Simulation summary

Within PBEsol, CdSnGeZnO4 [#6] (under +4.5% shear between [010] and [001]) is found to have an energy relative to the unstrained cell of 2.377 meV/atom and a shear stress of 1.202 GPa. Within WC, ZnK2Cs2P2 [#166] ((11-20) biaxial strain, ε = +0.75%) is found to have an energy relative to the unstrained cell of 0.468 meV/atom and a mean in-plane stress, positive in tension of 0.259 GPa. C3H12AlN [#160] (ε_biax = +3.6% in the (11-20) plane, all other strains zero) was studied in r2SCAN+D3(BJ), where its energy relative to the unstrained cell equals 1.211 meV/atom and its mean in-plane stress, positive in tension equals 0.495 GPa. Pb2YSbO6 [#12] (under +3% shear between [001] and [010]) was studied in MACE-MPA-0 (machine-learned potential), where its energy relative to the unstrained cell equals 2.428 meV/atom and its shear stress equals 1.750 GPa. Sn4Ni3 [#12] (under +1.5% shear between [001] and [010]) was studied in PET-OMAD-S (machine-learned potential), where its energy relative to the unstrained cell equals 0.674 meV/atom and its shear stress equals 0.803 GPa. CaC2-type barium dioxide (+1.5% [110] uniaxial strain) was studied in PBEsol+D3(BJ), where its energy relative to the unstrained cell equals 1.505 meV/atom and its uniaxial stress, positive in tension equals 2.140 GPa. Within mBEEF, alpha-quartz germanium(IV) oxide (+0.8% [1-100] uniaxial strain) is found to have an energy relative to the unstrained cell of 0.037 meV/atom and a uniaxial stress, positive in tension of -0.230 GPa. Within PBEsol, PbGe3SSe3 [#8] (-2.25% uniaxial deformation along [010], cell otherwise fixed) is found to have an energy relative to the unstrained cell of 4.005 meV/atom and a uniaxial stress, positive in tension of -2.559 GPa. Within PET-OMat-S+D3(BJ) (machine-learned potential), half-Heusler BiNiY ((001) biaxial strain, ε = +2%) is found to have an energy relative to the unstrained cell of 10.47 meV/atom and a mean in-plane stress, positive in tension of 3.675 GPa. Within PBEsol, zeta′-SnAu5 (+1.5% [0001] uniaxial strain) (remark: doubtful: the k-mesh, or the interpolation on it, may be too coarse) is found to have an energy relative to the unstrained cell of 1.547 meV/atom and a uniaxial stress, positive in tension of 1.918 GPa. indium gallium zinc oxide (InGaZnO4) [#160] ((11-20) biaxial strain, ε = -2%) was studied in PBEsol, where its energy relative to the unstrained cell equals 7.479 meV/atom and its mean in-plane stress, positive in tension equals -4.624 GPa. Within PET-OMat-S (machine-learned potential), Fe2P-type Pd2Ge (ε_biax = -3% in the (0001) plane, all other strains zero) is found to have an energy relative to the unstrained cell of 30.64 meV/atom and a mean in-plane stress, positive in tension of -11.79 GPa. SnHfS4 [#156] (+3% [1-100] uniaxial strain) was studied in rVV10, where its energy relative to the unstrained cell equals 7.320 meV/atom and its uniaxial stress, positive in tension equals 3.299 GPa. Within PET-OMAD-S+D3(BJ) (machine-learned potential), Al4Ga2P5As [#8] ((001) biaxial strain, ε = +2%) is found to have an energy relative to the unstrained cell of 6.763 meV/atom and a mean in-plane stress, positive in tension of 2.666 GPa. Within Stillinger-Weber (force field), Zn2Hg2CdSe5 [#160] ((0001) biaxial strain, ε = +2.4%) is found to have an energy relative to the unstrained cell of 10.08 meV/atom and a mean in-plane stress, positive in tension of 2.573 GPa. Within LDA, AlAs [P42/mnm] (-3.6% uniaxial strain along [110]) is found to have an energy relative to the unstrained cell of 6.513 meV/atom and a uniaxial stress, positive in tension of -2.353 GPa. bismuth sulphide (Bi2S3) [#159] ((0001) biaxial strain, ε = -0.8%) was studied in PET-OMAD-S (machine-learned potential), where its energy relative to the unstrained cell equals 0.625 meV/atom and its mean in-plane stress, positive in tension equals -0.511 GPa. HfSn2S2Se4 [Cm] (+2.4% uniaxial strain along [010], other dimensions held) was studied in r2SCAN+D3(BJ), where its energy relative to the unstrained cell equals 5.185 meV/atom and its uniaxial stress, positive in tension equals 2.744 GPa. Within r2SCAN, TlAgRb2F6 [#12] (-1% [100] uniaxial strain) is found to have an energy relative to the unstrained cell of 0.209 meV/atom and a uniaxial stress, positive in tension of -0.288 GPa. Within LDA, quartz (silicon(IV) oxide) [#154] (under +2.4% shear between [11-20] and [0001]) is found to have an energy relative to the unstrained cell of 1.153 meV/atom and a shear stress of 1.233 GPa. Within HSE06, ordered Sn0.125Ge0.625Si0.25 [#35] ((001) biaxial strain, ε = +4.5%) is found to have an energy relative to the unstrained cell of 37.25 meV/atom and a mean in-plane stress, positive in tension of 5.269 GPa. Within vdW-DF3-opt1, carbon (C) [#166] (under +3.6% shear between [1-100] and [0001]) (remark: doubtful) is found to have an energy relative to the unstrained cell of -5.037 meV/atom and a shear stress of 0.133 GPa. ZnNa4As2 [#166] ((0001) biaxial strain, ε = -1.6%) was studied in PET-MAD-S 1.6 (machine-learned potential), where its energy relative to the unstrained cell equals 2.113 meV/atom and its mean in-plane stress, positive in tension equals -0.839 GPa. Sc2InGaN4 [P2/m] (+2.4% biaxial strain in the (001) plane, other dimensions held) was studied in r2SCAN, where its energy relative to the unstrained cell equals 19.47 meV/atom and its mean in-plane stress, positive in tension equals 11.27 GPa. tetradymite-type Bi2Te2Se [R-3m] (-3% uniaxial strain along [1-100]) was studied in PET-OMat-S+D3(BJ) (machine-learned potential), where its energy relative to the unstrained cell equals 3.807 meV/atom and its uniaxial stress, positive in tension equals -1.199 GPa. Within PET-OMAD-S (machine-learned potential), Sn2MoHfS8 [#12] ((001) biaxial strain, ε = -0.8%) is found to have an energy relative to the unstrained cell of 0.818 meV/atom and a mean in-plane stress, positive in tension of -0.722 GPa. AgCa2O6I [#146] (+4.5% [1-100] uniaxial strain) was studied in PBEsol, where its energy relative to the unstrained cell equals 8.487 meV/atom and its uniaxial stress, positive in tension equals 4.349 GPa. Cs3Rb3Bi2 [P3m1] (+1.6% biaxial strain in the (0001) plane) was studied in r2SCAN, where its energy relative to the unstrained cell equals 1.897 meV/atom and its mean in-plane stress, positive in tension equals 0.354 GPa. InTe [R-3m] (-0.8% biaxial strain in the (0001) plane) was studied in r2SCAN+D3(BJ), where its energy relative to the unstrained cell equals 0.991 meV/atom and its mean in-plane stress, positive in tension equals -0.540 GPa. gamma-magnesium orthogermanate ((001) biaxial strain, ε = +1%) was studied in PET-OMat-S (machine-learned potential), where its energy relative to the unstrained cell equals 1.756 meV/atom and its mean in-plane stress, positive in tension equals 2.641 GPa. Mo2BaK2O8 [#166] (+2% uniaxial deformation along [1-100], cell otherwise fixed) was studied in r2SCAN, where its energy relative to the unstrained cell equals 1.136 meV/atom and its uniaxial stress, positive in tension equals 1.039 GPa. Within EAM (force field), Mo3Ti [#225] ((111) biaxial strain, ε = +3%) is found to have an energy relative to the unstrained cell of 32.70 meV/atom and a mean in-plane stress, positive in tension of 10.55 GPa.